Within vdW-DF3-opt1, Ca3SiO in Imma is found to have a cell volume of 404.5 Å³ and a number of atoms in the cell of 20.

TaSe4 in P4/mcc was studied in DFT (r2SCAN), where its cell volume equals 229.1 Å³, its number of atoms in the cell equals 10 and its volume per atom equals 22.91 Å³.

Within DFT (r2SCAN), the sodium thallium oxide Na$_{5}$TlO$_{4}$ in P2$_{1}$2$_{1}$2, No. 18 is found to have a cell volume of 294.4 Å³ and a number of formula units Z of 2.

the Ni-Ag-Sn compound Ni$_{2}$AgSn in Fm$\bar{3}$m, No. 225 was studied in DFT (PBEsol), where its cell volume equals 225.6 Å³ and its number of formula units Z equals 4.